Compound; Space group; Method; Result
trigonal MgCd2SeTe2; P3m1, no. 156; DFT-LDA; "unit cell volume 186.4 Å³; number of atoms in the cell 6"
monoclinic MnFeCl4; C2/m, no. 12; rVV10; "cell volume 265.0 Å³; number of formula units Z 2"
Ga4B2PSb5; P3m1; DFT-LDA; "unit cell volume 274.2 Å³; number of formula units Z 1; volume per atom 22.85 Å³"
monoclinic La3Au2Ga4; C2/m, no. 12; r2SCAN meta-GGA; "cell volume V 423.4 Å³; number of atoms in the cell 18"
tetragonal LaPuSn; I4/mmm, no. 139; DFT (PBE); "volume of the unit cell 379.6 Å³; number of atoms in the cell 12"
monoclinic Sr2PaN3; C2/m, no. 12; r2SCANh; unit cell volume (24 atoms) 413.5 Å³
rhombohedral KNaBeGeF6; R3, no. 146; DFT (PBEsol); "volume of the unit cell (hexagonal axes, Z = 3) 482.9 Å³; volume per atom 16.10 Å³"
orthorhombic ZnInAsTe; I212121, no. 24; r2SCAN meta-GGA; unit cell volume (Z = 4) 456.8 Å³
Li3YBi2; P-3m1; r2SCAN meta-GGA; cell volume (Z = 1) 136.1 Å³
orthorhombic GaAlP2; Pmc21, no. 26; MACE-MPA-0 (machine-learned potential); "unit cell volume 167.4 Å³; number of formula units Z 2"
cubic K2RbSbCl6; Fm-3m, no. 225; r2SCAN meta-GGA; cell volume (Z = 4) 1468 Å³
tetragonal ScPt4AuGe; P4/mmm, no. 123; r2SCAN meta-GGA; "volume of the conventional unit cell 114.9 Å³; number of formula units Z 1"
orthorhombic Co3Ga2Ge; Cmmm, no. 65; vdW-DF2; unit cell volume (Z = 2) 158.5 Å³
orthorhombic Th2RuSi3; Fmmm, no. 69; r2SCAN meta-GGA; unit-cell volume (Z = 8) 989.3 Å³
monoclinic La5Co4; C2/m, no. 12; r2SCAN meta-GGA; "unit cell volume 459.0 Å³; number of formula units Z 2"
Heusler Co2MnSi; -; r2SCAN meta-GGA; "volume of the conventional unit cell (16 atoms) 174.1 Å³; volume per atom 10.88 Å³"